Computed values

When Ba2CaSnTe4 (space group P2/m) is calculated with DFT-PBEsol, the frequency of the lowest Γ-point optical mode (negative values denote imaginary frequencies) is 39.32 cm⁻¹, the one-third of the trace of the high-frequency dielectric tensor is 8.790 and the n∞ (orientational average) is 2.965.
We ran DFT-r2SCAN on CuInAl₃GaO₈ (space group R3m) and found that its frequency of the lowest Γ-point optical mode (negative values denote imaginary frequencies) is 86.02 cm⁻¹.
We ran r2SCAN+D3(BJ)-ATM on the yttrium scandium gallium nitride YScGa₂N₄ (space group C2/m) (on the lattice of YScIn2N4) and found that its frequency of the lowest Γ-point optical mode (negative values denote imaginary frequencies) is -84.91 cm⁻¹, its one-third of the trace of the high-frequency dielectric tensor is 8.831 and its n∞ (orientational average) is 2.972.
When Ag₂CdSnTe₃Se (space group Cm) is calculated with PET-MAD-S 1.6 (machine-learned potential), the frequency of the lowest Γ-point optical mode (negative values denote imaginary frequencies) is 30.84 cm⁻¹.
We ran DFT-PBEsol on the indium lead chloride In₂PbCl₆ (space group R3) (on the lattice of In2PbBr6) and found that its frequency of the lowest Γ-point optical mode (negative values denote imaginary frequencies) is 35.18 cm⁻¹, its one-third of the trace of the high-frequency dielectric tensor is 3.560, its n∞ (orientational average) is 1.887 and its Δn (ne − no) is 0.006.
We ran DFT-PBEsol on Ga7P6Sb (space group R3m) (on the lattice of In7P6Sb) and found that its frequency of the lowest Γ-point optical mode (negative values denote imaginary frequencies) is 35.11 cm⁻¹.
When ZrPd3Au2 (space group Cmmm) (+1% biaxial strain in the (001) plane) is calculated with MACE-MPA-0 (machine-learned potential), the frequency of the lowest Γ-point optical mode (negative values denote imaginary frequencies) is 74.27 cm⁻¹.
We ran MACE-MPA-0+D3(BJ) (machine-learned potential) on MgSnAs₂O₈ (space group C2/m) and found that its frequency of the lowest Γ-point optical mode (negative values denote imaginary frequencies) is 127.5 cm⁻¹.
When intermetallic ScTiRh (space group P4/nmm) is calculated with DFT-PBEsol, the frequency of the lowest Γ-point optical mode (negative values denote imaginary frequencies) is 76.20 cm⁻¹.
We ran DFT-PBEsol on the titanium niobium molybdenum silicide Ti₂NbMoSi₄ (space group Pmm2) and found that its frequency of the lowest Γ-point optical mode (negative values denote imaginary frequencies) is 77.37 cm⁻¹.
We ran DFT-PBEsol on Ba₄BiAsO₈ (space group Cmmm) (-0.75% uniaxial strain along [100]) and found that its frequency of the lowest Γ-point optical mode (negative values denote imaginary frequencies) is -56.82 cm⁻¹.
When intermetallic TiNbAu (space group P-3m1) is calculated with PET-OMAD-S (machine-learned potential), the frequency of the lowest Γ-point optical mode (negative values denote imaginary frequencies) is 91.31 cm⁻¹.